Calculated properties

Hf3Mn2Cu (space group P4/mmm) by r²SCAN => magnitude of e²qQ/h at the Cu site 6.59 MHz, highest Cu NQR frequency 3.30 MHz
C16 Al2Cu (101) surface, 9.4 Å thick film by PBEsol => work function 4.56 eV
CaZn(SO4)2 (space group C2/m), valence-band holes by HSE06+SOC => Seebeck coefficient at 900 K and a carrier concentration of 1e+18 cm⁻³ 841 μV K⁻¹, Seebeck coefficient at 900 K and a carrier concentration of 1e+19 cm⁻³ 643 μV K⁻¹, Seebeck coefficient at 900 K and a carrier concentration of 1e+20 cm⁻³ 446 μV K⁻¹, Seebeck coefficient at 900 K and a carrier concentration of 1e+21 cm⁻³ 254 μV K⁻¹
TaNb3Mo4 (space group Pmmm) by r²SCAN => N(EF) with SOC 0.56 per eV per atom
Rh2Pt3Cu3 (space group Immm) by r²SCAN => average volume per atom 13.7 Å3/atom
Cu3V2O8 (space group P21/c) by r²SCAN => formation energy per atom -1.71 eV per atom
Fe6Ga2C (space group P4/mmm) by r²SCAN => shear modulus G 63 GPa, elastic modulus (E) 168 GPa
Y2WO6 (space group P2_12_12_1), Zr_Y defect, Wyck. 4a, frac. coords. 0.02 0.1 0.47 by r2SCAN with HSE06 band edges (remark: further charges may be stable) => unpaired electron number in the q = +1 state 0.00, unpaired electron number in the q = 0 state 1